{"compound": "hexagonal SmCuSn", "space_group": "P6₃mc, hexagonal", "method": "r²SCAN", "unscreened plasma energy of free electrons [eV]": 1.82, "least unscreened plasma energy over polarisations [eV]": 1.20, "lowest plasmon [eV]": 13.62, "sunlight absorbed by an opaque piece [%]": 49, "daylight through a 10 nm film [%]": 22, "width of hyperbolic range [eV]": 0.02}
{"compound": "monoclinic Cu₂Ag₃In₄", "space_group": "C2/m, monoclinic", "method": "r²SCAN", "unscreened plasma energy of free electrons [eV]": 6.47, "least unscreened plasma energy over polarisations [eV]": 5.56, "lowest plasmon [eV]": 10.58, "plasmonic quality −ε1/ε2 at 633 nm": 0.99, "sunlight absorbed by an opaque piece [%]": 23, "daylight through a 10 nm film [%]": 23}